GaBNP in P3m1 was studied in PET-OMat-S (machine-learned potential), where its unit cell volume equals 48.21 Å³, its number of atoms in the cell equals 4 and its volume per atom equals 12.05 Å³.
TiTaW2 in P4/mmm was studied in EAM (force field), where its cell volume (4 atoms) equals 66.74 Å³ and its volume per atom equals 16.69 Å³.
Within r2SCAN meta-GGA, Ba3Pt4Au11 in P-62m is found to have a volume of the unit cell (18 atoms) of 384.3 Å³.
Within PET-OMat-S (machine-learned potential), Pt5Cu2Al7 in Cmmm is found to have a cell volume (28 atoms) of 401.8 Å³.